r2SCAN+rVV10 run on C4H3BrO4 (space group P-1) finished: electron effective mass along a direction 2° from [1−11] = 4.3 m_e, electron effective mass along a direction 17° from [1−1−1] = 8.8 m_e, electron effective mass along a direction 20° from [11−1] = 19 m_e